{"formula": "BaMg3In3", "sg": "No. 59", "xc": "r2SCAN", "formation energy per atom [eV/atom]": -0.36}
{"formula": "Ba2SrTlO", "sg": "No. 123", "xc": "BLYP", "formation energy per atom [eV/atom]": -1.31}
{"formula": "Ga4Al2PSb5", "sg": "No. 156", "xc": "SG4", "formation energy per atom [eV/atom]": -0.07}
{"formula": "MgCu4P2", "sg": "P42/mnm", "xc": "PET-OMAD-S (machine-learned potential)", "formation energy per atom [eV/atom]": -0.26}
{"formula": "Al2Te2Se", "sg": "No. 9", "xc": "r²SCAN+rVV10", "formation energy per atom [eV/atom]": -0.67}
{"formula": "Bi(SeO3)Br", "sg": "No. 19", "xc": "r2SCAN", "formation energy per atom [eV/atom]": -1.01}
{"formula": "CoNiAs", "sg": "No. 216", "xc": "LDA", "remark": "doubtful: it includes the strain energy of another functional's geometry", "formation energy per atom [eV/atom]": -0.18}
{"formula": "HfTa2Mo", "sg": "No. 123", "xc": "r2SCAN", "formation energy per atom [eV/atom]": -0.03}
{"formula": "LaCuCmO4", "sg": "I4mm", "xc": "r2SCAN", "formation energy per atom [eV/atom]": -2.80}
{"formula": "Rb2TbYO4", "sg": "No. 164", "xc": "r2SCAN", "formation energy per atom [eV/atom]": -2.95}
{"formula": "SrZnOTe", "sg": "No. 19", "xc": "r2SCAN", "formation energy per atom [eV/atom]": -1.77}
{"formula": "Fe3Al5", "sg": "P4/mmm", "xc": "r2SCAN", "formation energy per atom [eV/atom]": -0.22}
{"formula": "AgAuAl2S4", "sg": "No. 82", "xc": "r2SCAN", "formation energy per atom [eV/atom]": -0.83}
{"formula": "Cd4ZnSe2Te3", "sg": "No. 44", "xc": "PBEsol", "formation energy per atom [eV/atom]": -0.45}
{"formula": "Ca2FeO3Cl", "sg": "P4/nmm", "xc": "r²SCAN+U", "formation energy per atom [eV/atom]": -2.63}
{"formula": "ZnCoGe2O6", "sg": "P-1", "xc": "r²SCAN+U", "formation energy per atom [eV/atom]": -1.75}
{"formula": "Zn(O2)F2", "sg": "No. 13", "xc": "r²SCAN+rVV10", "formation energy per atom [eV/atom]": -1.54}
{"formula": "K4IClBr2", "sg": "No. 82", "xc": "WC", "formation energy per atom [eV/atom]": -1.73}
{"formula": "Pr8CoGa3", "sg": "No. 186", "xc": "r2SCAN", "formation energy per atom [eV/atom]": -0.36}
{"formula": "lithium vanadyl silicate", "sg": "No. 129", "xc": "r²SCAN+U", "formation energy per atom [eV/atom]": -2.72}
{"formula": "PZT 40/60", "sg": "No. 8", "xc": "r2SCAN", "formation energy per atom [eV/atom]": -2.60}
{"formula": "K5H4F", "sg": "No. 12", "xc": "HSE06", "formation energy per atom [eV/atom]": -0.73}
{"formula": "α-strontium metatantalate", "xc": "vdW-DF-cx", "formation energy per atom [eV/atom]": -3.14}
{"formula": "Ca5Si2Sb", "sg": "I4/mcm", "xc": "PBEsol", "formation energy per atom [eV/atom]": -0.72}